CrB4 (Immm) | PET-OMat-S (machine-learned potential) | cell volume V (Z = 2): 74.21 Å³
TiCu2MgTe4 (Pmm2) | DFT (r2SCAN) | cell volume V (Z = 1): 230.7 Å³ | volume per atom: 28.84 Å³
CuAl2-type NiTa2 (I4/mcm) | EAM (force field) | cell volume V: 185.2 Å³ | number of atoms in the cell: 12
SnCe (P63/mmc) | DFT (r2SCAN) | cell volume V: 132.7 Å³ | number of atoms in the cell: 4
AlY2Ge2 (Immm) | DFT-PBE | cell volume V: 215.5 Å³ | number of atoms in the cell: 10
PbSnSi4Ge6 (C222) | DFT (LDA) | cell volume V (24 atoms): 566.5 Å³
AgH2OCl (Pmma) | DFT (LDA) | cell volume V: 124.6 Å³ | number of formula units Z: 2
MnRhTe (F-43m) | DFT (LDA) | cell volume V (12 atoms): 217.1 Å³
La2Au (R-3m) | vdW-DF3-opt2 | cell volume V (hexagonal axes, Z = 3): 289.1 Å³
alpha-PbF2 (Pnma) | DFT (r2SCAN) | cell volume V (12 atoms): 190.6 Å³ | volume per atom: 15.88 Å³
Mg2SSe (R-3m) | DFT-PBEsol | cell volume V (hexagonal axes): 225.1 Å³ | number of formula units Z: 3
GaIn3As3Sb (Pmm2) | MACE-MPA-0 (machine-learned potential) | cell volume V: 237.8 Å³ | number of formula units Z: 1 | volume per atom: 29.73 Å³